| crystal | space group | functional | result |
|---|---|---|---|
| W2IrRu | P4/mmm | HSEsol | conventional cell volume 57.57 Å³; number of formula units Z 1; volume per atom 14.39 Å³ |
| LaLuO3 | P3m1 | DFT (PBEsol) | conventional cell volume (5 atoms) 70.51 Å³ |
| IrNi6Ag | No. 123 | DFT (PBEsol) | conventional cell volume (8 atoms) 93.13 Å³; volume per atom 11.64 Å³ |
| Sc2Ag3 | I4/mmm | PET-OMat-S (machine-learned potential) | conventional cell volume (Z = 2) 196.0 Å³ |